Computed values

Crystal; Symmetry; Method; Result
CoNi9Cu2; No. 123; r²SCAN+SOC; spin magnetization μ₀M 0.69 T
Zr3Ni2RhZn3; No. 189; r²SCAN; "G 46.3 GPa; elastic modulus (E) 126 GPa; lateral contraction ratio ν 0.36; mass density 8.06 g/cm³; bulk modulus of elasticity 143 GPa; universal anisotropy index A^U 0.70"